Computed values

## Cu4O(AsO4)2 in P-1
DFT (r2SCAN) results
electron mass 7° off the c-axis: 4.2 m0
me* at 10° from b: 5.1 m0
conduction-band effective mass 9° off the bc-plane normal: 18 m0